{"formula": "Li₂Cu₇Ga₃", "sg": "I4/mmm", "xc": "PBEsol", "ω_ln [meV]": 11.2, "intrinsic London penetration depth [nm]": 29, "ξ_0 (clean limit) [nm]": 9162, "λ⟨ω²⟩ [meV²]": 120}